First-principles data

| Formula | Space group | System | Method | Harmonic heat capacity at 298 K by r2SCAN [J/(mol K)] | experimental value |
|---|---|---|---|---|---|
| Cs2Al2OSe3 | P-1 | - | r2SCAN, harmonic, at constant volume | 176.8 | - |
| Rb2CdGeTe4 | I-42m | - | r2SCAN, harmonic, at constant volume | 195.2 | - |
| Ta2NbTe6 | C2/m | - | r2SCAN+rVV10, harmonic, at constant volume | 216.0 | - |
| CdIn2GeN4 | Pmn21 | - | r2SCAN, harmonic, at constant volume | 151.2 | - |
| Sc3PtZn2 | P-3m1 | element: Pt | r2SCAN, harmonic, at constant volume | 142.2 | - |
| Cu2MgIn2S5 | C2221 | - | r2SCAN+rVV10, harmonic, at constant volume | 226 | - |
| Sc5Hf3N8 | R-3m | element: N | r2SCAN, harmonic, at constant volume | 304 | - |
| CaNi6Si4 | P-6m2 | element: Ni | r2SCAN, harmonic, at constant volume | 242 | - |
| vanadium dioxide(B) (VO2) | - | - | r2SCAN, harmonic, at constant volume | 56.4 | VO2 (P21/c): heat capacity = 14.2 cal/(mol K) (298 K) |
| La2AsI2 | P-3m1 | - | r2SCAN+rVV10, harmonic, at constant volume | 121.5 | - |
| DyFeB4 | Cmmm | - | r2SCAN, harmonic, at constant volume | 97.2 | - |
| CaHfSb2 | R-3m | - | r2SCAN+rVV10, harmonic, at constant volume | 96.4 | - |